Formula & Space group & Functional & Remark & Result \\
\hline
Ag3PoF & Pm-3m & DFT (LDA) & - & conventional cell volume 95.61 Å³; number of atoms in the cell 5 \\
Ga1 In2 Zr5 & No. 140 & DFT-r2SCAN & - & volume of the unit cell 695.1 Å³; number of atoms in the cell 32; volume per atom 21.72 Å³ \\
Fe1 Ga1 Mg1 & No. 107 & DFT-HSE06 & not the ground state; doubtful & cell volume (6 atoms) 100.2 Å³ \\
In4 S1 Se1 & No. 166 & SevenNet-0 (machine-learned potential) & doubtful: it relaxed to a cell whose proportions differ from the given one's by over 8% & unit-cell volume (hexagonal axes) 1006 Å³; number of formula units Z 6 \\
CsCl-type zirconium cobalt & - & r2SCAN+D4 & - & volume of the conventional unit cell 32.86 Å³; number of formula units Z 1; volume per atom 16.43 Å³ \\
Sc2 Se1 Si1 & No. 123 & MS-B86bl & - & unit cell volume 83.17 Å³; number of formula units Z 1 \\
metaboric acid & No. 9 & PBE0 & - & unit cell volume 111.8 Å³; number of formula units Z 4 \\
Ga2 Ge1 S1 & No. 122 & DFT-r2SCAN & - & cell volume V 353.0 Å³; number of formula units Z 4 \\